First-principles data

a-B–C–H (10 at.% B, 45 at.% C and 45 at.% H, density 2.194 g/cm³) by r²SCAN+rVV10 (remark: a learned potential made the glass; the glass is under strong stress; this method failed its lab check; its conductivities tend to be low) → Allen-Feldman thermal conductivity at 300 K 1.35 W/m-K, thermal diffusivity at 300 K 0.630 mm²/s
a-Hf0.52Si0.28La0.14Ti0.06O1.93 by r²SCAN+rVV10 (remark: a learned potential made the glass; this method failed its lab check; its conductivities tend to be low) → Allen-Feldman thermal conductivity at 300 K 0.685 W/m-K, thermal diffusivity at 300 K 0.298 mm²/s
a-Ta0.68Nb0.18Al0.14O2.36 by r²SCAN+rVV10 (remark: a learned potential made the glass; this method failed its lab check; its conductivities tend to be low) → Allen-Feldman thermal conductivity at 300 K 0.713 W/m-K, thermal diffusivity at 300 K 0.321 mm²/s
a-Hf0.67Sc0.33O1.835 by r²SCAN+rVV10 (remark: a learned potential made the glass; this method failed its lab check; its conductivities tend to be low) → Allen-Feldman thermal conductivity at 300 K 0.874 W/m-K, thermal diffusivity at 300 K 0.340 mm²/s
a-Hf0.55Si0.26Al0.19O1.905 by r²SCAN+rVV10 (remark: a learned potential made the glass; this method failed its lab check; its conductivities tend to be low) → Allen-Feldman thermal conductivity at 300 K 0.713 W/m-K, thermal diffusivity at 300 K 0.312 mm²/s
a-Hf0.45Si0.28Mg0.18Ti0.09O1.82 by r²SCAN+rVV10 (remark: a learned potential made the glass; this method failed its lab check; its conductivities tend to be low) → Allen-Feldman thermal conductivity at 300 K 0.765 W/m-K, thermal diffusivity at 300 K 0.323 mm²/s
a-Ti0.67Bi0.33O1.835 by r²SCAN+rVV10 (remark: a learned potential made the glass; this method failed its lab check; its conductivities tend to be low) → Allen-Feldman thermal conductivity at 300 K 0.867 W/m-K, thermal diffusivity at 300 K 0.356 mm²/s
a-As29Ge28Se20Te23 by r²SCAN+rVV10 (remark: a learned potential made the glass; this method failed its lab check; its conductivities tend to be low) → Allen-Feldman thermal conductivity at 300 K 0.149 W/m-K, thermal diffusivity at 300 K 0.111 mm²/s